DFT results

compound & symmetry & theory & remark & net magnetic moment per formula unit [μB] \\
\hline
Li$_2$MnBr$_2$Cl$_2$ & Pmm2, no. 25 & HLE16 & another spin order may be lower & 5.00 \\
La$_3$SiSb & Cmmm, no. 65 & r²SCAN+rVV10 & - & 0.00 \\